Simulation summary

MgAsPN4 [#9]; r2SCAN; average volume per atom 12 Å³ per atom